Calculated properties

## Ti6AuGa(111) slab (space group Pm-3, cubic), terminated by Au over 3 Ti and, on the other side, terminated by 3 Ti over Ga
r²SCAN results
mean specific surface energy: 2.10 J m-2
half the trace of the mean surface stress tensor (tensile positive): 1.4 N/m

## Y6NiS5 (space group C2/m, monoclinic)
r²SCAN results
elastic constant C46: 14.6 GPa

## Cu6As (space group R-3m, rhombohedral)
r²SCAN results
nearest-neighbour Cu–Cu distance: 2.38 Å
NN Cu–As separation: 2.52 Å

## V6AlP (space group Pm-3, cubic)
r²SCAN results
ħω_p: 3.37 eV
RMS Fermi velocity: 2.25 ×10⁵ m/s
product of resistivity and mean free path: 10.6 ×10⁻¹⁶ Ω m²
current spin polarization: -18 %

## In3AsSe3 (space group Pmn21, orthorhombic)
r2SCAN+rVV10 results
distance to the convex hull: 18 meV per atom
crystal binding energy relative to isolated atoms: 3.30 eV atom⁻¹
crystal density: 5.34 g/cm^3

## K2TlAsCl6 (space group R3, rhombohedral)
r2SCAN+rVV10 results
distance to the convex hull: 48 meV per atom
crystal binding energy relative to isolated atoms: 2.99 eV atom⁻¹
crystal density: 3.11 g/cm^3
DFT+SOC formation energy: -1.464 eV atom⁻¹

## K2HgSnSe4 (space group I-42m, tetragonal)
r2SCAN+rVV10 results
r2SCAN-BTE phonon thermal conductivity at 300 K, maximised over all directions: 1.28 W/m-K

## VPtGa2 (space group P4/mmm)
GGA-PBEsol results
θ_D from the mean sound velocity: 291.4 K

## Th2S3-type Ti2O3 (space group Pnma), (101) surface, ending in O over O and Ti, from the bulk band edges
r2SCAN+U results
E_vac − E_CBM: 3.54 eV

## D03 Fe3Co(111) slab (space group Fm-3m, cubic), terminated by half a layer of Fe over Fe and Co
r²SCAN results
vacuum work function: 3.99 eV

## MgBeSn2P4 (space group I-4, tetragonal), vacancy on the magnesium sublattice (VMg), in the growth that favours it most
r2SCAN with HSE06 band edges results
remark: further charges may be stable
defect formation energy of the +2 charge state for E_F at the valence band edge: 1.11 eV
defect formation energy of the +1 charge state for E_F at the valence band edge: 1.52 eV
defect formation energy of the 0 charge state for E_F at the valence band edge: 2.29 eV
defect formation energy of the -1 charge state for E_F at the valence band edge: 3.51 eV
defect formation energy of the -2 charge state for E_F at the valence band edge: 4.45 eV

## ThMn2Ge2 (space group I4/mmm, tetragonal)
r²SCAN results
NN Mn–Ge separation: 2.53 Å
NN Th–Ge separation: 3.19 Å

## Ce(CN2)F (space group Cmcm)
r²SCAN results
net magnetic moment μ: 0.00 μB per atom

## Ti5N2 (space group C2/c, monoclinic)
r²SCAN results
elastic constant C46: 4.0 GPa

## KFe(SO4)2·H2O (space group P21/m)
r2SCAN+U results
MFA critical temperature T_c: 30 K
T_CW: -39 K

## α-Al2O3 (space group R-3c, rhombohedral), interstitial copper complexed with substitutional carbon on the oxygen site (Cu_i–C_O)
HSE06 results
remark: the host may rearrange around C_O–Cu_i(-3); a level of C_O–Cu_i may be missing
trap level E_t − E_v (-/3-): 7.95 eV
trap depth E_c − E_t (-/3-): 0.16 eV